Computed values

DFT-PBEsol predicts that cubic Mg3ZnS4 (Pm-3m) has a volume of the unit cell of 135.7 Å³, a number of formula units Z of 1 and a volume per atom of 16.97 Å³.
DFT-r2SCAN predicts that AgPbMgF5 (P21/c) has a unit cell volume of 426.6 Å³ and a number of atoms in the cell of 32.
r²SCAN+rVV10 gives monoclinic Cu2TiTe3 (C2/m) a unit-cell volume (24 atoms) of 555.4 Å³.
DFT-PBEsol predicts that monoclinic VIr2NbO8 (Pm) has a cell volume V (Z = 1) of 128.2 Å³ and a volume per atom of 10.68 Å³.
SevenNet-0 (machine-learned potential) predicts that ZnCuF4 (I4/mcm) has a conventional cell volume of 267.2 Å³ and a number of atoms in the cell of 24.
SevenNet-0 (machine-learned potential) gives tetragonal V2CrFe (P4/mmm) a unit cell volume of 47.53 Å³, a number of formula units Z of 1 and a volume per atom of 11.88 Å³.
PET-MAD-S 1.6 (machine-learned potential) gives B2 LiMg a unit cell volume (2 atoms) of 40.36 Å³ and a volume per atom of 20.18 Å³.
rev-vdW-DF2 gives trigonal Hf2(CN2)N2 (P-3m1) a unit-cell volume of 86.24 Å³ and a number of formula units Z of 1.
DFT-PBEsol gives hexagonal Ba3Sr3B2P2O6 (P-6m2) a cell volume of 322.7 Å³ and a number of formula units Z of 1.
r²SCAN+rVV10 gives triclinic Hg5Cd11P32 (P1) a conventional cell volume of 1102 Å³ and a number of formula units Z of 1.
DFT-PBEsol predicts that hexagonal Y5Sn3 (P63/mcm) has a cell volume (Z = 2) of 441.1 Å³.
PBE+D3 gives CePt2 (Fd-3m) a unit-cell volume (Z = 8) of 452.6 Å³ and a volume per atom of 18.86 Å³.